Calculated properties

1. Si₃H₄ (I-4m2, #119), treated as non-magnetic: r2SCAN ΔHf 0.1 eV per atom
2. β-TeO₂ (Pbca, #61), substitutional neodymium on the tellurium site: HSE06 (remark: 4f levels left out) (+/-) thermodynamic transition level above the valence band edge 0.99 eV, (+/-) thermodynamic transition level below the conduction band edge 2.30 eV
3. Na2Mg(SO3)2·2H2O (P-1): r²SCAN+rVV10 bulk modulus divided by modulus of rigidity 1.90, longitudinal speed of sound 4.98 km s⁻¹, transverse sound velocity 2.77 km s⁻¹, average sound velocity 3.08 km s⁻¹, Debye temp. 412 K, κph,min 1.2 W/(m K)
4. ScIrSi (P-62m, #189): r2SCAN imaginary part of the dielectric constant due to interband transitions at 3 eV 14, imaginary part of the dielectric constant due to interband transitions at 5 eV 9.5
5. PrRh₃B₂ (P6/mmm, #191): r2SCAN phonon energy at 50% accumulation of the 77 K electrical resistivity 10 meV
6. Cr₃GeN (P-4m2, #115): r2SCAN total magnetic moment per atom 0.0 μB per atom
7. AgLiCdSiSe2S2 (P1): r2SCAN (remark: doubtful) orientationally averaged effective hole mass (harmonic average) 1.041 m_e
8. Ni₂Rh (C2/c, #15): r2SCAN average Bader charge of Ni 0.13 e, average Bader charge of Rh -0.26 e
9. FeCo₈ (I4/mmm, #139): MEAM (force field) atomic volume 11 Å3/atom
10. BaAu₃Ga (P4/nmm, #129): r2SCAN shortest Au–Ga bond length 2.49 angstrom, shortest Ba–Au bond length 3.51 angstrom
11. LaGa3 (P63/mmc): r2SCAN (remark: metallic, and in good metals electrons carry most of the heat) bulk modulus divided by modulus of rigidity 1.59, longitudinal speed of sound 4.37 km s⁻¹, transverse sound velocity 2.56 km s⁻¹, average sound velocity 2.84 km s⁻¹, Debye temp. 303 K, κph,min 0.68 W/(m K)
12. Rb₂KNbOF₅ (I4mm, #107): r2SCAN EFG tensor eigenvalue Vzz for O -5.20 ×10²¹ V/m², EFG asymmetry (O) 0.00, absolute value of eQV_zz/h at the oxygen nucleus 3.22 MHz, highest NQR transition frequency for O 0.965 MHz